First-principles data

At the r2SCAN+rVV10 with HSE06 band edges level, Si at the Al position (SiAl) in orthorhombic AlAuTe$_{2}$ (space group Ibam, orthorhombic) shows a ZPL energy for hole capture by the 0 charge state of 1.18 eV, a relaxation energy E$_{rel}$ (hole capture, initial charge 0) of 0.25 eV, a mean phonon energy ħω for hole capture at q = 0 of 16 meV, a HR factor S, lower limit (h⁺ capture, charge state 0) of 16.0, a classical barrier ΔE$_{b}$ for non-radiative hole capture in the 0 charge state of 0.84 eV and an E$_{em}$ (radiative h⁺ capture, initial charge 0) of 0.92 eV.
According to r2SCAN, Ag5ZnGa8 (space group I-4) has a zinc electric field gradient (V$_{zz}$) of -0.93 ×10²¹ V/m², an EFG asymmetry parameter η at the Zn site of 0.00, an unsigned quadrupole coupling constant (QCC) of Zn of 2.73 MHz and a position of the highest-frequency peak in the zinc NQR spectrum of 0.820 MHz.
According to r2SCAN+rVV10, monoclinic Cl$_{5}$CsHg$_{2}$ (space group P2$_{1}$/m, monoclinic) has an E$_{hull}$ of 1 meV atom⁻¹, a cohesion energy of 2.36 eV atom⁻¹, a density of 5.09 g/cm^3 and a formation energy with SOC of -1.257 eV atom⁻¹.
According to r2SCAN, SrNp2N4 (space group I41/amd) has a valence-band effective DOS at room temperature of 1.1e+20 per cm³, an energy offset ΔE to the next same-spin valence band of 0.00 eV and a separation of the valence-band edges of the two spin channels of 1.14 eV.